Calculated properties

C33H33Fe3MoO3P3 (R3) was studied in r2SCAN+rVV10, where its electron mass (in the ab plane) equals 12 m_e and its electron mass (along c) equals 1.6 m_e.

CoPr6Br10 (P-1) was studied in r2SCAN+rVV10, where its electron mass (at 11° from [101]) equals 23 m_e, its electron mass (at 14° from [11−1]) equals 27 m_e and its electron mass (at 14° from [011]) equals 48 m_e.

Rh2NbLaSb2 (Pmn21) was studied in r²SCAN, where its electron mass (along b) equals 0.58 m_e, its electron mass (along a) equals 0.63 m_e and its electron mass (along c) equals 1.0 m_e.

C4H5GdN2O7S (P21/c) was studied in r2SCAN+rVV10, where its electron mass (at 2° from c) equals 25 m_e.

YErNa2Te4 (P2/m) was studied in r2SCAN+rVV10, where its electron mass (at 3° from a) equals 0.42 m_e, its electron mass (along b) equals 0.43 m_e and its electron mass (at 3° from the normal to the ab plane) equals 0.67 m_e.

Within r2SCAN+rVV10, CsCoS2 (C2/m) is found to have an electron mass (along b) of 2.0 m_e, an electron mass (at 4° from c) of 3.0 m_e and an electron mass (at 4° from the normal to the bc plane) of 11 m_e.

K2YSbSe4 (P2/m) was studied in r2SCAN+rVV10, where its electron mass (along b) equals 0.19 m_e, its electron mass (at 8° from a) equals 0.45 m_e and its electron mass (at 8° from the normal to the ab plane) equals 1.3 m_e.

Within r2SCAN+rVV10, Si2PoSe3 (Cm) is found to have an electron mass (at 24° from the normal to the ab plane) of 0.38 m_e, an electron mass (at 4° from [10−1]) of 0.61 m_e and an electron mass (along b) of 1.1 m_e.

Within r²SCAN, BeK4O3 (P-1) is found to have an electron mass (at 11° from [110]) of 0.51 m_e, an electron mass (at 7° from [1−10]) of 0.55 m_e and an electron mass (at 8° from the normal to the ab plane) of 0.56 m_e.

Within r2SCAN+rVV10, Tl3PmTb2S6 (C2/m) is found to have an electron mass (along a) of 0.63 m_e, an electron mass (along b) of 0.66 m_e and an electron mass (normal to the ab plane) of 5.2 m_e.

MnNa6S4 (P63mc) was studied in r²SCAN, where its electron mass (in the ab plane) equals 0.37 m_e and its electron mass (along c) equals 0.38 m_e.

Within r²SCAN, UMgNa2S4 (P2/m) is found to have an electron mass (along a) of 1.8 m_e, an electron mass (along b) of 2.5 m_e and an electron mass (normal to the ab plane) of 33 m_e.

potassium chromate(VI) (Pnma) was studied in r²SCAN, where its electron mass (along a) equals 6.1 m_e, its electron mass (along c) equals 11 m_e and its electron mass (along b) equals 15 m_e.

hafnium tetrachloride (C2/c) was studied in r2SCAN+rVV10, where its electron mass (at 6° from c) equals 1.5 m_e, its electron mass (along b) equals 2.7 m_e and its electron mass (at 6° from the normal to the bc plane) equals 3.9 m_e.

Within r2SCAN+rVV10, C13H16O4 (P21) is found to have an electron mass (along a) of 6.0 m_e and an electron mass (along b) of 8.4 m_e.

Within r2SCAN+rVV10, AgLaCaSe3 (P21/m) is found to have an electron mass (along b) of 0.37 m_e, an electron mass (at 2° from a) of 0.38 m_e and an electron mass (at 2° from the normal to the ab plane) of 3.0 m_e.

Ru3Bi7O18 (Cm) was studied in r²SCAN, where its electron mass (along b) equals 0.76 m_e and its electron mass (along c) equals 2.7 m_e.

Within r2SCAN+rVV10, SnBaS2 (P21/m) is found to have an electron mass (at 4° from a) of 0.54 m_e, an electron mass (along b) of 0.75 m_e and an electron mass (at 4° from the normal to the ab plane) of 2.5 m_e.

Within r2SCAN+rVV10, Ag2HgBr3Cl (Cm) is found to have an electron mass (at 17° from [10−1]) of 0.26 m_e, an electron mass (at 24° from [101]) of 0.35 m_e and an electron mass (along b) of 0.37 m_e.

PaPbRbO5 (C2/c) was studied in r²SCAN, where its electron mass (at 13° from [101]) equals 0.71 m_e, its electron mass (along b) equals 1.2 m_e and its electron mass (at 9° from [10−1]) equals 1.2 m_e.

VCsSe2S (P-1) was studied in r2SCAN+rVV10, where its electron mass (at 2° from a) equals 2.2 m_e, its electron mass (at 15° from c) equals 15 m_e and its electron mass (at 13° from the normal to the ac plane) equals 48 m_e.

NdPrGeI2 (P3m1) was studied in r2SCAN+rVV10, where its electron mass (in the ab plane) equals 0.21 m_e and its electron mass (along c) equals 1.2 m_e.

MnLa2O2Se2 (P-4m2) was studied in r²SCAN, where its electron mass (in the ab plane) equals 0.72 m_e and its electron mass (along c) equals 3.1 m_e.

Within r²SCAN, Np3PtRb2O12 (R-3m) is found to have an electron mass (in the ab plane) of 3.1 m_e and an electron mass (along c) of 1.3 m_e.